Simulation summary

Ba2LaNbO6 [P21/c, monoclinic]; DFT-r2SCAN; formation energy: -3.3 eV per atom
C4H8AgNO2S [P212121, orthorhombic]; r2SCAN+rVV10; formation energy: -0.3 eV per atom
Hf4PdCu [P4/mmm, tetragonal]; r2SCAN+D3(BJ)-ATM; formation energy: -0.3 eV per atom
Sr8AsP3I4 [R-3m]; r2SCAN+rVV10; formation energy: -1.7 eV per atom